## Ag4BaTe3 (P4/mmm)
r2SCAN+rVV10 results
electron effective mass m*: 0.24 m_e

## SnSbO2Br (Cmcm)
DFT (r2SCAN) results
electron effective mass m*: 0.35 m_e